{"compound": "SnS2", "space_group": "P21/c", "system": "-2% biaxial strain in the (100) plane", "method": "HSE06+D3", "volume [Å³ per atom]": 28.5}
{"compound": "tetragonal PtCuAuIn", "space_group": "I-4m2, tetragonal", "method": "DFT (r2SCAN)", "mean Bader basin volume (Pt) [Å³]": 19.3, "mean Bader basin volume (Cu) [Å³]": 11.9, "mean Bader basin volume (Au) [Å³]": 18.6, "mean Bader basin volume (In) [Å³]": 14.3}
{"compound": "orthorhombic Y6BiSe4", "space_group": "Cmcm, orthorhombic", "method": "r2SCAN+rVV10", "shear modulus [GPa]": 36, "Young's modulus [GPa]": 94}
{"compound": "BaPtF", "space_group": "R-3m", "system": "holes", "method": "r2SCAN + spin-orbit coupling", "remark": "The undoped crystal's own electrons and holes change the coefficient by 10 μV/K or more up to 10¹⁹ per cm³ at 600 K and up to 10²⁰ at 900 K, and the second set's often at heavier doping and lower temperature too. Those values, of which some even have their sign reversed, hang on the gap, and on giving electrons and holes the same relaxation time. r2SCAN usually makes a gap too narrow. HSE06 gives these bands a gap of 0.75 eV", "Seebeck coefficient at 300 K (doping 1e+18 per cm³) [μV/K]": 758, "Seebeck coefficient at 300 K (doping 1e+19 per cm³) [μV/K]": 560, "Seebeck coefficient at 300 K (doping 1e+20 per cm³) [μV/K]": 361, "Seebeck coefficient at 300 K (doping 1e+21 per cm³) [μV/K]": 161}